{"formula": "Zn8TeSe7", "sg": "F-43m", "xc": "r²SCAN", "large-polaron binding energy for holes [meV]": 24, "Fröhlich binding energy for electrons [meV]": 11}
{"formula": "AgAuP3", "sg": "C2/m", "xc": "r²SCAN", "remark": "By 300 K the gap moves by over half of itself, which is too much for a theory of second order", "large-polaron binding energy for holes [meV]": 2, "Fröhlich binding energy for electrons [meV]": 2}
{"formula": "HgCd3Te4", "sg": "P-43m", "xc": "r²SCAN", "large-polaron binding energy for holes [meV]": 12, "Fröhlich binding energy for electrons [meV]": 4}
{"formula": "InAl3As4", "sg": "P-43m", "xc": "r²SCAN", "large-polaron binding energy for holes [meV]": 14, "Fröhlich binding energy for electrons [meV]": 13}
{"formula": "chalcopyrite CuAlS2", "sg": "I-42d", "xc": "r²SCAN", "large-polaron binding energy for holes [meV]": 39, "Fröhlich binding energy for electrons [meV]": 22}
{"formula": "vanadyl trifluoride", "sg": "P2_1/c", "xc": "r²SCAN", "large-polaron binding energy for holes [meV]": 558, "Fröhlich binding energy for electrons [meV]": 700}
{"formula": "chalcopyrite CuBSe2", "xc": "r²SCAN", "large-polaron binding energy for holes [meV]": 7, "Fröhlich binding energy for electrons [meV]": 7}
{"formula": "α-cristobalite silicon dioxide", "sg": "P4_12_12", "xc": "r²SCAN", "large-polaron binding energy for holes [meV]": 375, "Fröhlich binding energy for electrons [meV]": 178}